Simulation summary

Compound, Symmetry, System, Theory, Remark, Result
Mg2ZnMoN4, I-42m, "(110) slab, outermost layer a half layer of Mg, subsurface N", r2SCAN, -, filled surface states above valence top 0.19 eV; tensile surface stress averaged over directions 0.5 N/m
CaPdSi2, Immm, -, r2SCAN, -, mean interband ε2 from 800 to 2500 nm 31
C7H5NOS, P-1, -, r²SCAN+rVV10, -, "electrons per atom (filled shells, N 2p) 3.7; band centre from the valence band top (filled shells, N 2p) -5.77 eV; electrons per atom (filled shells, S 3p) 3.6; band centre from the valence band top (filled shells, S 3p) -3.87 eV"
ZnCu2Cl4, I-42m, P = 16 GPa, r2SCAN, -, static dielectric constant 6.1
MnPd15Sn4, P4/mmm, -, r²SCAN + SOC, -, spin magnetisation 0.18 T
MnPd2O6, Pnnm, -, r2SCAN, -, energy above hull 22 meV/atom; cohesive energy 4.11 eV/atom; density 6.71 g/cm³
FeB-type ZrGe(110)/tetragonal CuBSe2(101), -, -, r²SCAN+rVV10, -, shortest distance across 2.33 Å; interface dipole -0.103 eV
MgPd3P, P2_1/m, "(010) slab, thickness t = 3.9 Å", vdW-DF-C09, doubtful: it includes the strain energy of another functional's geometry, surface energy 1.36 J/m2
La2Ir2Al, C2/c, -, r2SCAN, -, shear modulus 26.4 GPa; Young's modulus 73.1 GPa; Poisson ratio 0.38; density 10.2 g/cm³; hydrostatic bulk modulus 105 GPa; universal anisotropy index 0.20
CuV6O15, P1, -, r²SCAN+U, -, log moment slope with log volume -0.62; hydrostatic bulk modulus 82.5 GPa
C2H6Cl5SeTa, Cmc2_1, P = 1 GPa, HSE06+D3, -, lattice constant a 7.949 Å; lattice constant b 11.77 Å; lattice constant c 10.57 Å; density 3.138 g/cm³; mean distance to the nearest neighbour 1.630 Å; shortest distance from H to its first shell of neighbours 1.085 Å
AcSb3S6, P2_1/m, -, r²SCAN+rVV10, -, calculated band gap 1.08 eV